Simulation summary

- monoclinic FeV<sub>3</sub>O<sub>8</sub> (Cm): r2SCAN+U B/G 2.39, longitudinal sound velocity 7.72 km/s, speed of sound (transverse waves) 4.00 km/s, mean acoustic wave velocity 4.48 km/s, Debye temperature θ<sub>D</sub> 590 K, amorphous limit of the lattice thermal conductivity 1.7 W m⁻¹ K⁻¹
- tetragonal CaRuPtGe<sub>2</sub> (I-4m2): r2SCAN (remark: metallic, and in good metals electrons carry most of the heat) B/G 1.77, longitudinal sound velocity 4.84 km/s, speed of sound (transverse waves) 2.74 km/s, mean acoustic wave velocity 3.05 km/s, Debye temperature θ<sub>D</sub> 346 K, amorphous limit of the lattice thermal conductivity 0.83 W m⁻¹ K⁻¹
- BiCrSe2 (R-3m): r2SCAN+rVV10 (remark: metallic, and in good metals electrons carry most of the heat) B/G 3.34, longitudinal sound velocity 3.64 km/s, speed of sound (transverse waves) 1.68 km/s, mean acoustic wave velocity 1.90 km/s, Debye temperature θ<sub>D</sub> 195 K, amorphous limit of the lattice thermal conductivity 0.46 W m⁻¹ K⁻¹
- monoclinic PdPtSe<sub>4</sub> (C2/m): r2SCAN+rVV10 (remark: metallic, and in good metals electrons carry most of the heat) B/G 1.82, longitudinal sound velocity 3.43 km/s, speed of sound (transverse waves) 1.93 km/s, mean acoustic wave velocity 2.15 km/s, Debye temperature θ<sub>D</sub> 234 K, amorphous limit of the lattice thermal conductivity 0.54 W m⁻¹ K⁻¹